- LiAgCl₂ (P3m1, no. 156): PBE unit cell volume 97.13 Å³, number of atoms in the cell 4
- CdMn₃O₄ (P4̄3m, no. 215): r2SCAN+U unit cell volume (8 atoms) 112.0 Å³, volume per atom 14.00 Å³
- CsV₂P₂ (I4/mmm, no. 139): PBEsol unit cell volume 220.9 Å³, number of atoms in the cell 10
- In₄GaN₅ (R3̄m, no. 166): AM05 unit cell volume (hexagonal axes) 357.2 Å³, number of atoms in the cell 30, volume per atom 11.91 Å³
- BaRh₂Ga₂ (Fddd, no. 70): r²SCAN unit cell volume (40 atoms) 861.6 Å³
- zinc-blende ZnS (F-43m): PET-OMat (a learned potential that was trained on PBE), at its own relaxed structure and not DFT's unit cell volume (Z = 4) 161.7 Å³
- Ca₂BiBr (P6̄m2, no. 187): PBE unit cell volume 137.5 Å³, number of atoms in the cell 4, volume per atom 34.37 Å³
- Na₂CuO₂ (Immm, no. 71): r²SCAN unit cell volume 129.2 Å³, number of formula units Z 2
- Ca4Cu4SbAs3 (I4mm): LDA unit cell volume 455.3 Å³, number of formula units Z 2
- claudetite I (As₂O₃): HSE06+D3 unit cell volume 305.0 Å³, number of formula units Z 4
- Ag₃Ga (P3̄m1, no. 164): optB86b-vdW unit cell volume 68.12 Å³, number of atoms in the cell 4
- NaNiRhCl₆ (P3̄1c, no. 163): r2SCAN+U unit cell volume (18 atoms) 400.3 Å³